ZrTl3 (space group I4/mmm) was studied in HSE06, intrinsic part, bands filled at 300 K, where its HSE06 SHC equals -295 ħ/e S/cm and its HSE06 spin Hall conductivity with spin polarization parallel to the spin current equals 80 ħ/e S/cm.